We ran SevenNet-l3i5 (machine-learned potential) on Hf3VP4 [P3m1] and found that its elastic stiffness constant C44 is 99.66 GPa, its Poisson's ratio (Hill) is 0.327, its polycrystalline longitudinal sound velocity is 4.939 km s⁻¹, its transverse sound velocity vt of the polycrystalline aggregate is 2.504 km s⁻¹ and its Debye temperature from elastic constants is 324.9 K.